When LiCaPO4 [P31c] is calculated with r2SCAN meta-GGA (remark: has imaginary modes), the largest imaginary phonon frequency is -45 1/cm, the maximum phonon wavenumber is 1143 1/cm and the highest zone-center longitudinal optical phonon frequency is 1143 1/cm.
We ran r²SCAN+rVV10 on K2P2S6 [Immm, No. 71] (remark: has imaginary modes) and found that its largest imaginary phonon frequency is -15 1/cm, its maximum phonon wavenumber is 698 1/cm and its highest zone-center longitudinal optical phonon frequency is 698 1/cm.
We ran r2SCAN meta-GGA on Rb9Au3O2 [P-3m1, No. 164] (remark: has imaginary modes) and found that its largest imaginary phonon frequency is -19 1/cm and its maximum phonon wavenumber is 283 1/cm.
We ran r2SCAN meta-GGA on BaPdF5 [C2/c] (remark: has imaginary modes) and found that its largest imaginary phonon frequency is -14 1/cm, its maximum phonon wavenumber is 604 1/cm and its highest zone-center longitudinal optical phonon frequency is 604 1/cm.
When SrAu2SiSe4 [I222, No. 23] is calculated with r²SCAN+rVV10 (remark: has imaginary modes), the largest imaginary phonon frequency is -9 1/cm, the maximum phonon wavenumber is 428 1/cm and the highest zone-center longitudinal optical phonon frequency is 420 1/cm.